Simulation summary

| compound | space group | theory | elastic constant C11 [GPa] | elastic constant C12 [GPa] | elastic constant C13 [GPa] | elastic constant C33 [GPa] | elastic constant C44 [GPa] | elastic constant C66 [GPa] |
|---|---|---|---|---|---|---|---|---|
| SrPd4Si4 | I4/m | r²SCAN | 163 | 114 | 59.9 | 275 | 27.9 | 62.8 |